First-principles data

Q: What does r2SCAN meta-GGA give for Zn2Cd5S6Se (space group R3m, No. 160)?
A: The unit-cell volume (hexagonal axes, Z = 3) is 1016 Å³.

Q: What does DFT (PBE) give for perovskite VSmO3?
A: The unit-cell volume is 233.8 Å³ and the number of formula units Z is 4.

Task: estimate the DFT (PBEsol) result for Ti2Ru (space group I4/mmm).
Answer: unit-cell volume 88.72 Å³, number of formula units Z 2 and volume per atom 14.79 Å³

Task: estimate the r2SCAN meta-GGA result for Zn4Sc3 (space group I4/mmm, No. 139).
Answer: unit-cell volume 250.6 Å³ and number of formula units Z 2

Q: What does RPBE give for Bi2Ge3O9 (space group P6_3/m, No. 176)?
A: The unit-cell volume is 479.6 Å³ and the number of formula units Z is 2.

Task: estimate the rev-vdW-DF2 result for Nb6IrNi (space group Pm-3).
Answer: unit-cell volume 134.3 Å³ and number of formula units Z 1

Task: estimate the r2SCAN meta-GGA result for Sc3InN4 (space group Cmmm).
Answer: unit-cell volume 187.2 Å³, number of formula units Z 2 and volume per atom 11.70 Å³

Q: What does r2SCAN meta-GGA give for MgCuCsF6 (space group Imma, No. 74)?
A: The unit-cell volume (Z = 4) is 529.6 Å³ and the volume per atom is 14.71 Å³.

Q: What does HSE06 hybrid DFT give for MgV2Te4 (space group C2/m)?
A: The unit-cell volume (14 atoms) is 359.0 Å³.

Q: What does PBEsol+D3 give for Ba4O3F2 (space group C2/m, No. 12)?
A: The unit-cell volume is 401.7 Å³ and the number of atoms in the cell is 18.

Q: What does r2SCAN meta-GGA give for Bi5Mg4Li7 (space group I-4, No. 82)?
A: The unit-cell volume is 778.9 Å³, the number of atoms in the cell is 32 and the volume per atom is 24.34 Å³.

Q: What does r2SCAN meta-GGA give for Ir2BaP2 (space group I4/mmm, No. 139)?
A: The unit-cell volume is 199.9 Å³, the number of formula units Z is 2 and the volume per atom is 19.99 Å³.